First-principles data

## Ba₂Pt₃AuGe₄ (barium platinum gold germanide) (#115)
DFT-r2SCAN results
density of states at the Fermi level with spin-orbit coupling: 0.49 per eV per atom

## LaPtCu (P63/mmc)
DFT-r2SCAN results
density of states at the Fermi level with spin-orbit coupling: 0.59 per eV per atom
SOC-corrected cohesive energy: 5.09 eV/atom